DFT results

compound & space group & functional & Voigt–Reuss–Hill shear modulus [GPa] & polycrystalline Young's modulus (Hill) [GPa] \\
\hline
ordered Cd0.5Hg0.5Cl2 & C2/m, no. 12 & r²SCAN+D3(BJ) & 8.31 & 22.19 \\